Simulation summary

We ran MS0 on SrGe2Te3 [P-3m1] and found that its volume of the conventional unit cell is 180.4 Å³ and its number of atoms in the cell is 6. When NbTa2W3 [P2/m] is calculated with HSE06 hybrid DFT, the volume of the conventional unit cell is 100.1 Å³ and the number of atoms in the cell is 6. We ran r2SCAN meta-GGA on LaY2LuO6 [P3m1] and found that its volume of the conventional unit cell is 140.4 Å³, its number of atoms in the cell is 10 and its volume per atom is 14.04 Å³. When Y6Al2N [Fm-3m, #225] is calculated with MS-B86bl, the volume of the conventional unit cell (36 atoms) is 898.1 Å³. When AuTe2Br [Cmcm, #63] is calculated with r2SCAN+D4, the volume of the conventional unit cell (Z = 4) is 459.5 Å³ and the volume per atom is 28.72 Å³. We ran r2SCAN+rVV10 on LiSrP [P6_3/mmc, #194] and found that its volume of the conventional unit cell is 131.9 Å³ and its number of atoms in the cell is 6. When platinum ditelluride [I4/mmm, #139] is calculated with SCAN+rVV10, the volume of the conventional unit cell is 313.3 Å³, the number of formula units Z is 4 and the volume per atom is 26.11 Å³. When BN [Fm-3m] is calculated with DFT-LDA, the volume of the conventional unit cell is 41.32 Å³ and the number of atoms in the cell is 8. We ran HSE06 hybrid DFT on nickel chromate [Cmcm, #63] and found that its volume of the conventional unit cell is 280.8 Å³, its number of formula units Z is 4 and its volume per atom is 11.70 Å³. We ran r2SCAN meta-GGA on HfNiAu [I4mm, #107] and found that its volume of the conventional unit cell is 96.90 Å³ and its number of formula units Z is 2. We ran DFT (PBEsol) on Mg10AlAs [Amm2, #38] and found that its volume of the conventional unit cell (Z = 2) is 508.9 Å³. When Al3B4N5As2 [Imm2] is calculated with r2SCAN meta-GGA, the volume of the conventional unit cell is 276.4 Å³ and the number of atoms in the cell is 28.